Simulation summary

Task: estimate the r2SCAN result for the GaN(0001)–ScPd<sub>3</sub> interface.
Answer: areal energy density of the interface 0.95 J m-2

Q: What does a learned potential, quasi-harmonic to first order, on a structure that the potential relaxed and DFT didn't give for monoclinic Al1 Cu2 S3 in Cc, #9?
A: The average linear thermal expansion coefficient at 300 K (machine-learning potential) is 6.6 ppm/K, the linear thermal expansivity α averaged over 300–1000 K with a machine-learned force field is 7.6 ppm/K, the mean Grüneisen constant at 300 K using a machine-learned force field is 0.833 and the thermal pressure coefficient at 300 K from a machine-learning potential is 1.67 MPa/K.